Simulation summary

At the PET-OMat-S (machine-learned potential) level, monoclinic Ag2In2SeS3 (space group C2) shows a formation energy of -0.44 eV/atom.
At the r2SCAN level, orthorhombic LiNb3Cl8 (space group Cmce) shows an electronic permittivity by r2SCAN of 4.27.
At the r2SCAN level, LaRuPN (space group P4/nmm) shows an elastic constant (C11) of 288 GPa, an elastic constant (C12) of 119 GPa, an elastic constant (C13) of 107 GPa, an elastic constant (C33) of 358 GPa, an elastic constant (C44) of 84.4 GPa and an elastic constant (C66) of 128 GPa.
According to r2SCAN, orthorhombic PdAgZn5 (space group Imma) has a resistivity times mean free path along worst axis of 16.6 ×10⁻¹⁶ Ω m².
According to r²SCAN with HSE06 band edges, P on Cd's site in CdSiP2 (space group I-42d) has a transition level above valence band (0/-1) of 1.42 eV and a transition level below conduction band (0/-1) of 0.59 eV.
At the SevenNet-l3i5 (machine-learned potential) level, orthorhombic CaLaNi2Si4 (space group Amm2) (+2% biaxial strain parallel to (100)) shows a lowest optical phonon at the zone centre (negative if imaginary) of 68.73 cm⁻¹.
According to r2SCAN, monoclinic ScZn11Ge (space group C2/m) has an absorption of a small sphere in water (400 to 700 nm) of 7.6 μm²/μm³ and an absorption of a small sphere in water (700 to 1350 nm) of 2.9 μm²/μm³.
At the r²SCAN+rVV10 with HSE06 band edges level, F on O's site in β-TeO2 (space group Pbca) (site 8c at 0.21 0.08 0.67, in the growth that favours it most) shows a formation energy with Fermi level in mid gap of 0.27 eV.
At the PET-OMat-S (machine-learned potential) level, monoclinic Sn2BiScSe2S3 (space group Cm) shows a volume of 27.4 Å³/atom.
At the PBEsol level, Ba2H2Br3Cl (space group Pm) shows a longitudinal speed of sound in a polycrystal of 3.181 km/s, a transverse speed of sound in a polycrystal of 1.565 km/s and an elastic Debye temperature of 175.0 K.
At the r2SCAN level, a (101)-oriented surface of monoclinic Zr4N3 (space group C2/m) shows a work function of 2.97 eV.
At the r²SCAN+U level, trigonal NiIrTeO6 (space group P-31c) shows a field gradient Vzz (O) of -12.6 ×10²¹ V/m², a field gradient's asymmetry (O) of 0.44, a quadrupole coupling size (O) of 7.81 MHz and a highest NQR line (O) of 2.26 MHz.